Computed values

At the r²SCAN+rVV10 with HSE06 band edges level, vanadium-site cobalt (Co_V) in shcherbinaite (vanadium(V) oxide) (remark: further charges may be stable) shows a transition level above valence band (+4/+3) of 0.65 eV, a transition level below conduction band (+4/+3) of 2.61 eV, a transition level above valence band (+3/+2) of 1.33 eV, a transition level below conduction band (+3/+2) of 1.93 eV, a transition level above valence band (+2/0) of 1.66 eV and a transition level below conduction band (+2/0) of 1.60 eV.
According to r²SCAN+U and HSE06, MnAg2F5 (space group C2/c, monoclinic) has a static dielectric constant of 7.
At the r²SCAN+rVV10 level, YAgRbBr5 (space group C2/c, monoclinic) shows an electron effective mass of 0.73 m_e.
At the r²SCAN level, CrAg6SiO8 (space group I41/amd, tetragonal) (at T = 300 K) shows a median speed (heat carriers) of 1.7 km/s and a median lifetime (heat carriers) of 4.5 ps.
According to r²SCAN, Ga6PdCa2 (space group P-3m1, trigonal) has an electrons per atom (filled shells, Pd 4d) of 9.3, a band centre from the Fermi level (filled shells, Pd 4d) of -3.52 eV, an electrons per atom (filled shells, Ga 4s) of 1.2, a band centre from the Fermi level (filled shells, Ga 4s) of -6.18 eV, an electrons per atom (filled shells, Ga 4p) of 2.3 and a band centre from the Fermi level (filled shells, Ga 4p) of -3.27 eV.
At the r²SCAN+rVV10 level, Pu2LaTl3Te6 (space group C2/m, monoclinic) shows an electrons per atom (filled shells, Tl 6s) of 1.9, a band centre from the valence band top (filled shells, Tl 6s) of -4.71 eV, an electrons per atom (filled shells, Tl 6p) of 1.0, an electrons per atom (filled shells, La 5d) of 1.8, an electrons per atom (filled shells, La 4f) of 0.2 and a band centre from the valence band top (filled shells, La 4f) of -1.31 eV.
At the HISS level, PtCoF6 (space group P-31c, trigonal) shows a largest spin moment on one atom of 2.737 μB.
At the r²SCAN+rVV10 level, Sr2O2F2 (space group C2/m, monoclinic) shows a density of 4.59 g/cm³, an energy above competing phases of 27 meV/atom and a cohesive energy of 5.09 eV/atom.